DFT results

1. intermetallic Ti2FePd9 in P4/mmm, #123: CHGNet 0.3.0 (machine-learned potential) unit-cell volume (12 atoms) 180.5 Å³
2. BaZn2 in Imma: PBEsol unit-cell volume 292.8 Å³, number of atoms in the cell 12
3. AgHg2InTe4 in I-42m: LDA unit-cell volume 522.2 Å³, number of formula units Z 2
4. intermetallic MgPd6Al in P4/mmm, #123: vdW-DF2 unit-cell volume (Z = 1) 132.8 Å³
5. CdSbP in C2, #5: r2SCANh unit-cell volume (Z = 4) 320.4 Å³, volume per atom 26.70 Å³
6. intermetallic Cs2Ni3Sn5 in R-3m, #166: PBE unit-cell volume (hexagonal axes) 1076 Å³, number of formula units Z 3
7. tin iridium telluride (SnIr2Te4) in Fd-3m, #227: r2SCAN+rVV10 unit-cell volume (Z = 8) 1556 Å³
8. CrB-type NiPr: PBE+D3 unit-cell volume 173.0 Å³, number of formula units Z 4